DFT results

Calculations on Ba3Pd2Sb3 (barium palladium antimonide) in Cmcm with r2SCAN+rVV10 yield a Ba 5d PDOS at EF (states/eV/Ba atom) of 0.29, a Pd 4d PDOS at EF (states/eV/Pd atom) of 0.32, a Sb 5s PDOS at EF (states/eV/Sb atom) of 0.020 and a Sb 5p PDOS at EF (states/eV/Sb atom) of 0.53.

Calculations on the Nb-Zn-Ga compound NbZnGa2 in P4/mmm with DFT-r2SCAN yield a Nb 4d PDOS at EF (states/eV/Nb atom) of 0.89, a Zn 3d PDOS at EF (states/eV/Zn atom) of 0.016, a Ga 4s PDOS at EF (states/eV/Ga atom) of 0.063 and a Ga 4p PDOS at EF (states/eV/Ga atom) of 0.23.